{"formula": "CaNaKO2", "sg": "P-3m1, no. 164", "xc": "r2SCAN+rVV10", "unit cell volume [Å³]": 179.0, "number of formula units Z": 2}
{"formula": "Heusler Pd2MgSb", "xc": "r2SCAN+SOC", "unit cell volume [Å³]": 273.2, "number of formula units Z": 4}